Computed values

RbInSe2 (C2/c); r2SCAN+rVV10; electron effective mass along a direction 3° from the reciprocal axis c* 0.31 m₀; effective mass of electrons in the plane perpendicular to that direction 0.23 m₀
Co (110) [Fm-3m] on Sr2PdO3 (001) [Immm]; r2SCAN+rVV10 with HSE06 band edges (remark: this method failed a lab check: a barrier's change between two metals on one substrate); electron Schottky barrier 0.42 eV; hole Schottky barrier 1.61 eV
Si0.75Ti0.25O2 glass; DFT (r2SCAN) (remark: a learned potential made the glass); low-frequency dielectric constant 5.39
LaBi3O6 (Ia-3); r2SCAN+rVV10; ρ_calc 8.28 g/cc; decomposition energy (negative if stable) 108 meV atom⁻¹; cohesive energy per atom 4.77 eV atom⁻¹
SrV2O6 (C2/c); hybrid DFT (HSE06); theoretical minimum direct energy gap 4.791 eV
Y4Ni4Ga (C2/m); DFT (r2SCAN); V/N 19.2 A^3/atom
MoTe2 (0001) [P63/mmc] covered by SiC (111)B [F-43m]; r2SCAN+rVV10 with HSE06 band edges; valence-band offset (SiC minus MoTe2) -0.06 eV; conduction-band offset (SiC minus MoTe2) 0.96 eV
CoPd6Au (P4/mmm); DFT (r2SCAN); unscreened Drude ħω_p 5.61 eV; lowest principal unscreened plasma frequency 5.26 eV; −Re(ε)/Im(ε) at a wavelength of 633 nm 0.69; fraction of incident sunlight absorbed by an opaque specimen 29 %; visible light transmittance of a 10 nm film 22 %; hyperbolic bandwidth 0.00 eV
Ta5W3 (Im-3m); r2SCAN+D3(BJ)+SOC; formation energy from the elements -0.06 eV atom⁻¹
Rb3NaCd2F9 (P-3m1); DFT (r2SCAN); principal EFG component Vzz at the Na site -0.27 ×10²¹ V/m²; asymmetry parameter of the electric field gradient at Na 0.00; abs(CQ) for Na 0.671 MHz; highest NQR transition frequency for Na 0.335 MHz; principal EFG component Vzz at the Cd site 0.98 ×10²¹ V/m²; asymmetry parameter of the electric field gradient at Cd 0.00
In2Te2Se (Cc), p-type conduction; HSE06 + spin-orbit coupling; Seebeck coefficient at 600 K and a carrier concentration of 1e+18 cm⁻³ 557 μV/K; Seebeck coefficient at 600 K and a carrier concentration of 1e+19 cm⁻³ 363 μV/K; Seebeck coefficient at 600 K and a carrier concentration of 1e+20 cm⁻³ 193 μV/K; Seebeck coefficient at 600 K and a carrier concentration of 1e+21 cm⁻³ 68 μV/K
Sc4GeTe2Se (P2/m); DFT (r2SCAN); average net Bader charge per Sc atom 1.58 e; average net Bader charge per Ge atom -2.05 e; average net Bader charge per Te atom -1.35 e; average net Bader charge per Se atom -1.56 e